DFT results

formula, space group, system, method, remark, result
double perovskite strontium yttrium tantalate, -, Zr_Y defect, r2SCAN with HSE06 band edges, -, N_unpaired (q = +1) 0.00; N_unpaired (q = 0) 1; N_unpaired (q = -1) 2
CaFe2O4-type strontium scandate, -, "Cl_O defect, 4c lattice site at (0.29, 0.25, 0.84) in reduced coordinates", r2SCAN with HSE06 band edges, further charges may be stable, N_unpaired (q = +1) 0.00; N_unpaired (q = 0) 1
Ca3Cu2Zn2As4, P-3m1, Zn on Cu's site, r2SCAN with HSE06 band edges, -, N_unpaired (q = +1) 0.00; N_unpaired (q = 0) 1
orthorhombic ZrO₂ (zirconia), Pca2₁, Y_Zr defect, r2SCAN with HSE06 band edges, -, N_unpaired (q = +1) 0.00; N_unpaired (q = 0) 1; N_unpaired (q = -1) 0.00
rhombohedral Sr₆CaHf(BO₃)₆, R3̄, Li_Sr defect, r2SCAN with HSE06 band edges, further charges may be stable, N_unpaired (q = 0) 1; N_unpaired (q = -1) 0.00
ZnAl2S4, Fd-3m, S on Zn's site, r2SCAN with HSE06 band edges, -, N_unpaired (q = +2) 0.00; N_unpaired (q = +1) 1; N_unpaired (q = 0) 0.00; N_unpaired (q = -1) 1; N_unpaired (q = -2) 0.00
Tb3CuSnS7, P63, Al on Sn's site, r2SCAN with HSE06 band edges, further charges may be stable, N_unpaired (q = 0) 1; N_unpaired (q = -1) 0.00
orthorhombic Ga₅P₃Se₃, Pmm2, "Va_Se defect, 1b site (0, 0.5, 0.26)", r2SCAN with HSE06 band edges, -, N_unpaired (q = 0) 0.00; N_unpaired (q = -1) 1; N_unpaired (q = -2) 0.00